First-principles data

Al$_{3}$Ir (P$\bar{3}$m1)
functional: vdW-DF-cx
volume per atom: 15.2 Å^3/atom

LaYPdAg (Amm2)
functional: DFT-r2SCAN
volume per atom: 25.3 Å^3/atom

Li$_{3}$Fr$_{2}$IBr$_{4}$ (Cm)
functional: r2SCAN+D3(BJ)-ATM
volume per atom: 33.1 Å^3/atom

In$_{4}$CoCu$_{11}$S$_{16}$ (P$\bar{4}$)
functional: r2SCAN+rVV10
volume per atom: 18.9 Å^3/atom

MgTi3C (Pm-3m)
functional: DFT-PBEsol
volume per atom: 15.0 Å^3/atom

CdHg5S4Te2 (P3m1), +2% uniaxial strain along [11-20]
functional: PET-MAD-S 1.6+D3(BJ) (machine-learned potential)
volume per atom: 28.5 Å^3/atom

LiHfIrSn (F-43m)
functional: DFT-PBEsol
volume per atom: 16.4 Å^3/atom

ZnCdMg$_{4}$O$_{6}$ (P$\bar{3}$m1)
functional: vdW-DF3-opt2
volume per atom: 10.1 Å^3/atom